Calculated properties

| Formula | Symmetry | System | Method | Remark | Enthalpy of formation [eV per atom] |
|---|---|---|---|---|---|
| HgGeF6 | R-3 | - | SCAN+rVV10 | - | -2.26 |
| C17H15NO5 | P-1 | - | r2SCAN+rVV10 | - | -0.15 |
| Sr3MgO | Pm-3m | - | BLYP | - | -1.23 |
| VF3Cl | Pm-3m | - | PBEsol | - | -1.87 |
| TlCuHfSe3 | Cmcm | - | r2SCAN | - | -1.00 |
| AuScSnSeS2 | Cmcm | - | r2SCAN | - | -1.02 |
| Y3AsN4 | R3m | - | r2SCAN | - | -1.39 |
| Zn2Au2O3 | P2/c | - | r2SCAN | - | -0.94 |
| YCu2Zn4 | I4/mmm | - | r2SCAN | - | -0.26 |
| La6SbSe2S3 | C2/m | - | r2SCAN+rVV10 | - | -2.23 |
| Hf2Zr2C3S | Cmmm | 1 + 1 superlattice | SevenNet-0 (machine-learned potential) | - | -1.12 |
| Rb2LiAlAs2 | Ibam | - | r2SCAN+rVV10 | - | -0.78 |
| La3BiO3 | C2/m | - | r2SCAN | - | -3.03 |
| Pd7AuAl8 | Cm | - | HSE06 | doubtful: it includes the strain energy of another functional's geometry | -0.83 |
| In2Ga3P4As | Cm | - | MACE-MPA-0 (machine-learned potential) | - | -0.32 |
| Mg4RhPtSn2 | P-6m2 | - | r2SCAN | - | -0.55 |